{"compound": "tetragonal Ba4Hf3S10", "space_group": "I4/mmm, #139", "method": "MACE-MPA-0+D3(BJ) (machine-learned potential)", "cell volume (Z = 2) [Å³]": 859.1}
{"compound": "triclinic C20H22CuO4", "space_group": "P-1, #2", "method": "r2SCAN+rVV10", "cell volume (Z = 1) [Å³]": 411.2}